Computed values

cubic LiSr₂(CN₂)I₃ in Fd-3m, #227; DFT (r2SCAN); conventional cell volume: 3601 Å³; number of formula units Z: 16
SiH2 in Pnma; r2SCAN+rVV10; unit cell volume (Z = 4): 157.0 Å³
tetragonal Ag₂TaNbO₆ in P4/mmm, #123; DFT (r2SCAN); conventional cell volume: 124.2 Å³; number of formula units Z: 1
tetragonal HgF in I4/mmm, #139; PBE0; volume of the conventional unit cell: 158.2 Å³; number of atoms in the cell: 8; volume per atom: 19.78 Å³
Cu2ZnGeTe4 in I-42m; DFT (r2SCAN); unit-cell volume (Z = 2): 435.2 Å³
Pd2B in Pnnm; vdW-DF-cx; volume of the unit cell (Z = 2): 75.39 Å³; volume per atom: 12.56 Å³
rhombohedral NaSbF₆ in R-3, #148; DFT (LDA); volume of the conventional unit cell (hexagonal axes, Z = 3): 322.1 Å³
tetragonal HfCu₂ in I4/mmm, #139; DFT (r2SCAN); unit cell volume (Z = 2): 88.69 Å³; volume per atom: 14.78 Å³
monoclinic LaY₅Ir₂O₁₄ in C2/m, #12; SevenNet-0 (machine-learned potential); unit-cell volume (44 atoms): 588.8 Å³
In2Al4AsPSb4 in Cm; PET-OMAD-S (machine-learned potential); volume of the conventional unit cell (Z = 2): 675.1 Å³
tetragonal Ba₂La₃Zn₄ in I4/mmm, #139; r2SCAN+rVV10; unit cell volume (Z = 2): 553.1 Å³
hexagonal close-packed Pd; EAM (force field); unit-cell volume: 29.65 Å³; number of atoms in the cell: 2; volume per atom: 14.83 Å³